DFT results

Formula & Theory & Remark & Result \\
\hline
YScO3/CaHfO3 on KTaO3(001) & a dielectric-dependent hybrid+SOC & this method failed a lab check: barrier for electrons & conduction band lineup (CaHfO$_3$ measured from YScO$_3$) -0.386 eV \\
Hg0.3125Zn0.5625Cd0.125S/Al0.25Ga0.75As0.4375P0.5Sb0.0625 on Ge(110) & HSE06+SOC & this method failed a lab check: barrier for electrons & conduction band lineup (Al$_{0.25}$Ga$_{0.75}$As$_{0.4375}$P$_{0.5}$Sb$_{0.0625}$ measured from Hg$_{0.3125}$Zn$_{0.5625}$Cd$_{0.125}$S) 0.936 eV \\
K0.5Ag0.5TaO3/BiAl0.5Sc0.5O3 on K0.5Ag0.5TaO3(001) & a dielectric-dependent hybrid+SOC & this method failed a lab check: barrier for electrons & conduction band lineup (BiAl$_{0.5}$Sc$_{0.5}$O$_3$ measured from K$_{0.5}$Ag$_{0.5}$TaO$_3$) 0.047 eV \\
PbZr$_{0.5}$Sn$_{0.5}$O$_3$/PbZrO$_3$ on a (001) PbZrO$_3$ substrate & a dielectric-dependent hybrid+SOC & this method failed a lab check: barrier for electrons & conduction band lineup (PbZrO$_3$ measured from PbZr$_{0.5}$Sn$_{0.5}$O$_3$) 0.300 eV \\
Ge/Si$_{0.46875}$Ge$_{0.46875}$Sn$_{0.0625}$ on a (001) Ge substrate & HSE06+SOC & - & conduction band lineup (Si$_{0.46875}$Ge$_{0.46875}$Sn$_{0.0625}$ measured from Ge) -0.208 eV; valence band lineup (Ge measured from Si$_{0.46875}$Ge$_{0.46875}$Sn$_{0.0625}$) 0.268 eV; theoretical band gap E$_g$ of Ge 0.716 eV; theoretical band gap E$_g$ of Si$_{0.46875}$Ge$_{0.46875}$Sn$_{0.0625}$ 0.776 eV \\
In0.8125Al0.1875As/In0.0625Al0.625Ga0.3125As0.1875Sb0.8125 on In0.875Al0.125As(001) & HSE06+SOC & - & conduction band lineup (In$_{0.0625}$Al$_{0.625}$Ga$_{0.3125}$As$_{0.1875}$Sb$_{0.8125}$ measured from In$_{0.8125}$Al$_{0.1875}$As) 1.11 eV; valence band lineup (In$_{0.8125}$Al$_{0.1875}$As measured from In$_{0.0625}$Al$_{0.625}$Ga$_{0.3125}$As$_{0.1875}$Sb$_{0.8125}$) -0.421 eV; theoretical band gap E$_g$ of In$_{0.8125}$Al$_{0.1875}$As 0.676 eV; theoretical band gap E$_g$ of In$_{0.0625}$Al$_{0.625}$Ga$_{0.3125}$As$_{0.1875}$Sb$_{0.8125}$ 1.37 eV \\
InP/In$_{0.6875}$Al$_{0.3125}$As on a (001) InP substrate & HSE06+SOC & - & conduction band lineup (In$_{0.6875}$Al$_{0.3125}$As measured from InP) -0.039 eV; valence band lineup (InP measured from In$_{0.6875}$Al$_{0.3125}$As) -0.342 eV; theoretical band gap E$_g$ of InP 1.384 eV; theoretical band gap E$_g$ of In$_{0.6875}$Al$_{0.3125}$As 1.003 eV \\
AlAs$_{0.1875}$P$_{0.8125}$/In$_{0.875}$Ga$_{0.125}$P on a (110) GaAs substrate & HSE06+SOC & - & conduction band lineup (In$_{0.875}$Ga$_{0.125}$P measured from AlAs$_{0.1875}$P$_{0.8125}$) 0.023 eV; valence band lineup (AlAs$_{0.1875}$P$_{0.8125}$ measured from In$_{0.875}$Ga$_{0.125}$P) -0.536 eV; theoretical band gap E$_g$ of AlAs$_{0.1875}$P$_{0.8125}$ 1.998 eV; theoretical band gap E$_g$ of In$_{0.875}$Ga$_{0.125}$P 1.484 eV \\